Calculated properties

rhombohedral MgMn$_{5}$O$_{7}$F (R3m) / r²SCAN+U and HSE06 / highest longitudinal piezoelectric constant e 0.23 C m⁻² / highest longitudinal piezoelectric charge constant d 2.9 pC/N / highest shear-mode piezoelectric charge coefficient 5.9 pC/N / hydrostatic charge coefficient d$_{h}$ (absolute value) 0.6 pC/N / largest longitudinal open-circuit electric field per unit uniaxial stress 30.2 mV m/N / highest electromechanical coupling constant K² (thickness mode) 0.3 %
Ti3TeO8 (P1) / r²SCAN / highest longitudinal piezoelectric constant e 0.37 C m⁻² / highest longitudinal piezoelectric charge constant d 15.6 pC/N / highest shear-mode piezoelectric charge coefficient 15.2 pC/N / hydrostatic charge coefficient d$_{h}$ (absolute value) 28.3 pC/N / largest longitudinal open-circuit electric field per unit uniaxial stress 260 mV m/N / highest electromechanical coupling constant K² (thickness mode) 6.6 %